DFT results

- triclinic Fe₄Li₅O₉ [P1, #1]: r2SCAN+U density 3.40 g/cm^3, energy relative to competing phases 80 meV atom⁻¹
- orthorhombic Gd₂GeIr [Amm2, #38]: r2SCAN meta-GGA maximum magnetic moment on an individual atom 7.10 μB, saturation magnetization 0.01 T, abs((N_↑ − N_↓)/(N_↑ + N_↓)) at E_F 12 %, energy gain of the FM state over the most stable alternative spin configuration -8 meV per magnetic atom
- tetragonal Al₃As₂Sb [I4̄m2, #119]: DFT (PBEsol) softest optical mode frequency at q = 0 (negative if unstable) 67.30 cm^-1
- rhombohedral C₂GeSi [R3m, #160], +2.4% biaxial strain parallel to (0001): DFT (PBEsol) reciprocal of the direction-averaged inverse hole effective mass 0.368 m0, polycrystalline shear modulus in the Voigt-Reuss-Hill approximation 140.6 GPa, VRH-averaged elastic modulus E 322.0 GPa, elastic stiffness constant C11 363.2 GPa, elastic stiffness constant C12 42.90 GPa
- rock-salt TiC [Fm-3m]: r2SCAN meta-GGA (remark: without LO-TO splitting) ω_max(Γ) 507 cm^-1
- triclinic FeMgO₆Sn₂ [P1, #1]: r2SCAN+U density 5.97 g/cm^3, energy relative to competing phases 19 meV atom⁻¹
- triclinic S₃SnTl₂ [P1̄, #2]: r2SCAN meta-GGA density 6.24 g/cm^3, energy relative to competing phases 2 meV atom⁻¹, cohesive energy of the solid 3.22 eV per atom; vs lab value: S3SnTl2 (monoclinic, C2/m): density 6.3 g/cm³ (calculated from lattice parameters, X-ray density)
- rock-salt BaSe [Fm-3m], (110) surface, 9.4 Å film: PBE+D3 surface ionisation energy 3.97 eV; vs lab value: BaSe (cubic, Fm-3m): surface ionisation energy 4.7 eV (298 K, photoelectric threshold)